First-principles data

| Compound | Space group | Method | Result |
|---|---|---|---|
| Ti2Ge | P4/nmm | r2SCAN | volume of the conventional unit cell (Z = 2) 97.45 Å³ |
| Pr24Mg7In | P4/mmm | r2SCAN | volume of the conventional unit cell 1037 Å³; number of atoms in the cell 32 |
| glaserite-type Ru2NaRb3O8 | - | r2SCAN | volume of the conventional unit cell (14 atoms) 251.0 Å³ |
| monoclinic barium bismuthate | C2/m, no. 12 | SevenNet-l3i5 (machine-learned potential) | volume of the conventional unit cell (20 atoms) 344.7 Å³ |
| orthorhombic ZnCs2Ge3Se8 | P2_12_12_1, no. 19 | r2SCAN+rVV10 | volume of the conventional unit cell 1673 Å³; number of formula units Z 4 |
| tetragonal AgBaGe3 | I4mm, no. 107 | PBEsol | volume of the conventional unit cell 222.5 Å³; number of formula units Z 2 |
| monoclinic Sc4SiAsS2 | P2/m, no. 10 | r2SCAN | volume of the conventional unit cell 153.8 Å³; number of formula units Z 1; volume per atom 19.22 Å³ |
| tetragonal AlHg2CuS4 | I-4, no. 82 | r2SCAN+D4 | volume of the conventional unit cell (16 atoms) 344.9 Å³; volume per atom 21.56 Å³ |
| tetragonal TiRu4W3 | I4/mmm, no. 139 | r2SCAN+rVV10+SOC | volume of the conventional unit cell (16 atoms) 234.7 Å³; volume per atom 14.67 Å³ |
| 2H-tungsten sulfoselenide | - | rev-vdW-DF2 | volume of the conventional unit cell 115.3 Å³; number of formula units Z 2 |
| orthorhombic KSbP2S6 | P2_12_12_1, no. 19 | r2SCAN+rVV10 | volume of the conventional unit cell 978.0 Å³; number of atoms in the cell 40; volume per atom 24.45 Å³ |
| Rb2ZrBr6 | Fm-3m | PET-MAD-S 1.6 (machine-learned potential) | volume of the conventional unit cell (36 atoms) 1238 Å³; volume per atom 34.39 Å³ |